Computed values

[DFT (r2SCAN)] SrLaAl3O7 (space group Cmm2): second-order elastic constant C44 = 51.8 GPa, second-order elastic constant C55 = 46.1 GPa, second-order elastic constant C66 = 60.3 GPa
[DFT (r2SCAN)] NiPd2Cu (space group Fm-3m): largest local moment = 1.06 μ_B, saturation magnetisation μ_0M_s = 0.31 T, abs(P(E_F)) = 77 %, magnetic energy difference ΔE = E_other − E_FM (lowest-energy other order) = 8 meV per magnetic atom
[DFT (r2SCAN)] MoRu7 (space group P-6m2): bulk resistivity at room temperature = 13.0 μΩ·cm
[DFT (r2SCAN)] TiTaWAl (space group P4mm): Ti–W nearest-neighbor distance = 2.74 Å, Ta–W nearest-neighbor distance = 2.75 Å, Ti–Al nearest-neighbor distance = 2.79 Å
[HSE06 + spin-orbit coupling] HgCdS2 (space group P-4m2): undoped conductivity σ divided by scattering time τ at 900 K = 0.0039 ×10¹⁸ per Ω m s
[DFT (r2SCAN)] HfCrSi (space group P4/nmm): calculated energy gap including spin-orbit interaction = 0.00 eV
[r²SCAN+rVV10] CaAuAs (space group P63/mmc): calculated band gap E_g = 0.00 eV
[PBEsol, with the gap widened to HSE06's] MgCd2S3 (space group Cmc21): electronic dielectric constant with a scissor shift to the HSE06 band gap = 4.6, static relative permittivity ε_r with the bandgap opened to match HSE06 = 7.8
[DFT-PBEsol] Mg4S3Te (space group R3m) (remark: without LO-TO splitting): maximum zone-center phonon frequency (no LO-TO splitting) = 387 cm⁻¹
[DFT-PBEsol] KMgPCl6 (space group P312), +3.6% biaxial strain in the (10-10) plane: atomic volume = 28.2 Å^3/atom
[r²SCAN+rVV10] CsRbVS3 (space group C2/m), at 300 K: third- to second-order force ratio F_3/F_2 in percent at classical thermal displacements = 19, four-phonon percentage of the total scattering rate of heat-carrying phonons = 14, percent of lattice heat conduction due to interband phonon tunneling = 14
[DFT (r2SCAN)] Ta2Nb3Ru3 (space group R3m): orbital-resolved DOS at E_F for Ta 5d (eV⁻¹ per Ta atom) = 0.31, orbital-resolved DOS at E_F for Nb 4d (eV⁻¹ per Nb atom) = 0.36, orbital-resolved DOS at E_F for Ru 4d (eV⁻¹ per Ru atom) = 0.29
[DFT (r2SCAN)] Ba2RhNpS6 (space group C2/m), neptunium-237 Mössbauer spectra: δ(Np) relative to NpAl2 = -19 mm/s
[DFT (r2SCAN)] Sc2Ir5GaB2 (space group P4/mbm): atomic volume = 13.3 Å^3/atom
[r²SCAN+U shifted to the HSE06 gap] Ba2CrWO6 (space group I4/mmm): refractive index at 589 nm (E ⊥ c) = 2.41, RI at 589 nm (along c) = 2.30
[hybrid DFT (HSE06)] KBa2WO6 (space group P21/c): largest sphere-integrated O moment magnitude = 0.27 μ_B